Simulation summary

* Ba2Pd3O5 [Cmmm], under an applied pressure of 20 GPa: GGA-PBEsol density of states within about 0.2 eV of the Fermi level 0.546 states/eV per atom
* cubic BaO(100)/tetragonal ZnGeAs2(100): r²SCAN+rVV10 with HSE06 band edges valence offset (film less substrate) -2.25 eV, conduction offset (film less substrate) -0.0468 eV
* B4C [Cm], hydrogen incorporated on the carbon sublattice (H_{C}), site at 0.57 0 0.92, multiplicity 2, Wyckoff letter a: r²SCAN with HSE06 band edges emission width at 300 K (electron capture at charge 0) 0.53 eV
* K3YU2S6 [C2/m]: r²SCAN+rVV10 calculated band gap with spin-orbit coupling 0.00 eV